the Bethe-Salpeter equation (on r2SCAN's bands) gives triclinic H20Si17O7F14 (P1, no. 1) a total oscillator strength of the first bright exciton of 4.41 per nm³, a height of the lowest singlet exciton above the lowest triplet of 462.5 meV, a best-polarised oscillator strength of the first bright exciton of 13.2 per nm³, a binding energy of the lowest singlet exciton by the Bethe-Salpeter equation of 1.417 eV, a height of the first bright exciton above the lowest singlet of 0.000 meV and a separation of the lowest singlet from the first that isn't dark of 0.000 meV.
LDA (VWN) predicts that WC-type NbN (P-6m2) (at 3 GPa) has a density of states within about 0.2 eV of the Fermi level of 0.123 states/eV per atom.
DFT-r2SCAN predicts that L12 Al3Lu (Pm-3m, no. 221) has a density of 5.91 g/cm³, an energy above competing phases of -42 meV/atom, a cohesive energy of 4.23 eV/atom and a states at Fermi level of 0.28 per eV per atom.
DFT-r2SCAN gives rhombohedral Ni12SrB6 (R-3m, no. 166) a density of 7.39 g/cm³, an energy above competing phases of -55 meV/atom, a cohesive energy of 5.34 eV/atom and a states at Fermi level of 0.47 per eV per atom.
DFT-r2SCAN predicts that rhombohedral NaN3 (R-3m, no. 166) (at 5 GPa) has an electron effective mass of 1.34 electron masses.
DFT-r2SCAN gives rhombohedral Hf2ThN2 (R-3m, no. 166) a magnetic moment of 0.00 μB per atom.
DFT-r2SCAN gives Mg3Zn (I4/mmm) a volume of 19.9 Å³ per atom.
r2SCAN+U gives Li3Ni4Al3O10 (P2/m) a volume of 8.6 Å³ per atom.
DFT-r2SCAN gives Ba3BN2I3 (Pmm2) a volume of 41.0 Å³ per atom.
DFT-r2SCAN gives orthorhombic Zn2InO5B (Pbam, no. 55) a density of 5.88 g/cm³ and a cohesive energy of 4.82 eV/atom.
DFT (LDA) predicts that bismuth substituting for germanium (Bi_Ge) in orthorhombic GeSi2N4 (Imma, no. 74) (1 in every 4 substituted) has a calculated widest gap near the Fermi level of 0.440 eV and a calculated gap between filled and empty levels of 0.000 eV.
DFT-r2SCAN predicts that LuAlB4 (Pbam) has a share of sunlight that a flat surface absorbs of 45 %, a plasmonic quality −ε1/ε2 at 555 nm of 0.00, a reflectance at 555 nm of 46 %, a contrast of the reflectance between polarisations at 555 nm of 32 points and a ratio of the second-greatest to the greatest of the three principal plasma energies of 0.60.
Experiment gives LaIr2 (Fd-3m) a band gap of 0 eV (a metal, no gap). DFT-r2SCAN gives LaIr2 (Fd-3m) a calculated band gap of 0.00 eV.
DFT-HSE06 gives tetragonal SrF4 (P4/nmm, no. 129) a calculated band gap of 4.59 eV.
DFT-r2SCAN gives KAg4Br5 (I-4) a volume of 33.2 Å³ per atom.
r2SCAN+rVV10 gives tetragonal ZnLiKO2 (I-4m2, no. 119) a magnetic moment of 0.00 μB per atom.
DFT-r2SCAN gives orthorhombic HgYb2 (Pnma, no. 62) a density of 10.74 g/cm³, an energy above competing phases of -28 meV/atom, a cohesive energy of 1.97 eV/atom and a states at Fermi level of 1.31 per eV per atom.
PET-MAD, anharmonic (SCPH) (on a structure that the potential relaxed and DFT didn't) gives NaSnSb (P63mc) (temperature: 300) a lowest static frequency in the superlattice at 300 K by SCPH in a learned potential of 6 cm⁻¹, a static frequency of the softest mode that doubles the cell at 300 K by SCPH in a learned potential of 6 cm⁻¹, an anharmonicity σ at 300 K by SCPH in a learned potential of 0.28 and a vibrational free energy at 300 K by SCPH in a learned potential of -66.3 meV per atom.
DFT-PBEsol gives tetragonal AuCsCl3 perovskite a bulk modulus of 17 GPa.
DFT-HSE06 predicts that triclinic OsP3 (P-1, no. 2) has a calculated least direct gap of 2.00 eV.
DFT-PBEsol predicts that TiSiSe (P4/nmm) has a formation energy of -0.96 eV per atom.
DFT-PBE gives monoclinic GaAlIn2Cd2O8 (C2/m, no. 12) a volume of 12.9 Å³ per atom.
DFT-HSE06 predicts that trigonal Ti3KCl6 (P-31m, no. 162) has a calculated band gap of 0.48 eV.
r2SCAN with spin-orbit coupling, by independent particles and with the shift to HSE06's gap, at 589 nm gives Al6Sr4O12Te sodalite (gap: HSE06, wavelength: 589, thickness: 500) a refractive index at 589 nm, if that lies below the direct gap with spin-orbit coupling of 1.77 and a birefringence at 589 nm, if that lies below the direct gap with spin-orbit coupling of 0.000.
DFT-r2SCAN gives RaMg2FeH8 (P-3m1) a formation energy of -0.41 eV per atom.
Experiment gives unstrained AlP (F-43m) a smallest direct gap of 3.6 eV (298 K). PBE0 gives zinc-blende AlP (biaxially strained by +2% in the (001) plane) a calculated smallest direct gap of 4.618 eV.
DFT-r2SCAN predicts that hexagonal LiSiB (P6_3mc, no. 186) has a density of 2.45 g/cm³, an energy above competing phases of 110 meV/atom and a cohesive energy of 4.25 eV/atom.
DFT-PBEsol predicts that α-MoB2 (P6/mmm, no. 191) (at 10 GPa) has a change in volume of -2.890 %.
DFT-HSE06 gives tetragonal CsAs4F13 (I-4, no. 82) a calculated least direct gap of 7.08 eV.
PET-OMAD-S (machine-learned potential) predicts that LiMg (P-6m2) has a bulk modulus of 24 GPa.
DFT-r2SCAN gives trigonal NbZrCN (P3m1, no. 156) (in the VNbCN lattice) a density of states within about 0.2 eV of the Fermi level of 0.183 states/eV per atom, a mean Fermi velocity of 5.596 10⁵ m/s, a Drude plasma energy (mean over directions) of 4.216 eV, a Drude plasma energy (in the basal plane) of 3.768 eV, a Drude plasma energy (along c) of 4.995 eV and a resistivity times mean free path, ρλ (mean over directions) of 17.84 10⁻¹⁶ Ω m².
r2SCAN+rVV10 gives trigonal Ta3SeS5 (P31m, no. 157) a share of sunlight that a flat surface absorbs of 55 %, a plasmonic quality −ε1/ε2 at 633 nm of 0.24 and a reflectance at 633 nm of 47 %.